First-principles data

Calculations on Mg4Se3S (R3m) with r²SCAN+rVV10 and r²SCAN yield a stiffness matrix element C11 of 83.2 GPa, a stiffness matrix element C12 of 40.6 GPa, a stiffness matrix element C13 of 35.1 GPa, a stiffness matrix element C33 of 89.8 GPa, a stiffness matrix element C44 of 15.3 GPa and a stiffness matrix element C14 of 8.0 GPa.
Calculations on monoclinic Ti₂O₂F₃ (Cc, No. 9) with r²SCAN+U and HSE06 yield a low-frequency dielectric constant of 21.
With DFT-r2SCAN, we obtain for amorphous W50Ir40Au10 (remark: a learned potential made the glass; some cells are partly ordered) a Kubo–Greenwood electrical resistivity at 300 K of 167 μΩ-cm.
Calculations on the (011) surface of ZnSO4 (Pnma) (ending in half a plane of ZnO2 over O, from the bulk band edges) with DFT-HSE06 yield a valence band maximum below the vacuum level of 9.5 eV.
Calculations on Ba2IrPtSn4 (Amm2) with DFT-r2SCAN yield an ε2 at 3 eV excluding the intraband (Drude) term of 12 and an ε2 at 5 eV excluding the intraband (Drude) term of 7.7.
Calculations on orthorhombic Sn₃Sb₂Te (Fddd, No. 70) with r²SCAN+rVV10 yield a Fermi-level density of states g(EF) in the presence of SOC of 0.46 per eV per atom.
Calculations on tetragonal CuNi₃Sc₂Si₄ (P4̄m2, No. 115) with DFT-r2SCAN yield a D(EF) of 0.40 per eV per atom.
Calculations on Heusler Co₂MnGe (at 10 GPa) with DFT-HSE06 yield a magnetic moment per atom of 1.3 μ_B/atom. Measurements on Co2MnGe (Fm-3m) at ambient pressure find a saturation moment per atom of 1.27 μB (magnetisation measurement).